{"compound": "RhTe₆I₃", "space_group": "R3̄c, no. 167", "method": "HSE06", "theoretical bandgap [eV]": 1.43}
{"compound": "C8H26Br6O4S4Te", "space_group": "P-1", "method": "HSE06", "theoretical bandgap [eV]": 3.37}